compound  space group  case  method  result
CaSnO3  Pnma  interstitial H  r2SCAN, against HSE06's band edges  EA − EV 4.19 eV
PbThI₆  R-3  substitutional Tl on the Pb site  r2SCAN+rVV10, against HSE06's band edges  EA − EV 0.88 eV; min(ET − EV, EC − ET) for the deepest defect level 0.88 eV